Simulation summary

rhombohedral As4S3 (space group R3m) by r²SCAN+rVV10 => unit cell volume (hexagonal axes, Z = 3) 543.7 Å³
Ba2Pb4HfO8 (space group I4/mmm) by DFT (r2SCAN) => unit cell volume (Z = 2) 567.8 Å³
orthorhombic Ca3Ga2Ge2 (space group Immm) by MACE-MPA-0 (machine-learned potential) => unit cell volume (Z = 2) 339.9 Å³, volume per atom 24.28 Å³
hexagonal SrLiSb (space group P-6m2) by optB88-vdW => conventional cell volume 87.33 Å³, number of atoms in the cell 3
AlIn3PAs3 (space group Pm) by MACE-MPA-0 (machine-learned potential) => unit cell volume 217.3 Å³, number of formula units Z 1
cubic Cs2KAuF6 (space group Fm-3m) by OFR2 => unit cell volume 778.8 Å³, number of atoms in the cell 40
monoclinic ZrO2 by PET-OMat-S (machine-learned potential) => cell volume V (Z = 4) 144.5 Å³
tetragonal Ta2WRe4Al (space group I4/mmm) by DFT (r2SCAN) => conventional cell volume (16 atoms) 248.0 Å³
trigonal Ga2NP (space group P3m1) by DFT-PBE => cell volume V (Z = 1) 64.45 Å³
open-framework Si (Si24) (space group Cmcm) by PET-OMat-S (machine-learned potential) => unit-cell volume 528.3 Å³, number of atoms in the cell 24
tetragonal Zr2AgIn (space group P4/mmm) by r²SCAN+rVV10 => conventional cell volume (4 atoms) 82.14 Å³
pyrochlore Sn2Ta2O7 by r²SCAN+rVV10 => cell volume V 1191 Å³, number of formula units Z 8